Simulation summary

AgGe2SbTe4 [R-3m], temperature: 600, bands: hse06, doping: 21
functional: r²SCAN's bands fitted to HSE06's (with spin-orbit coupling)
band gap of the bands used, in HSE06 with spin-orbit coupling, negative for an overlap: 0.23 eV

Na3BP2 [P21/c], temperature: 600, bands: hse06, doping: 19
functional: r²SCAN's bands fitted to HSE06's (with spin-orbit coupling)
band gap of the bands used, in HSE06 with spin-orbit coupling, negative for an overlap: 2.62 eV